Simulation summary

* ZnSc2Zr [P4/mmm, no. 123]: BEEF-vdW cell volume (Z = 1) 85.32 Å³, volume per atom 21.33 Å³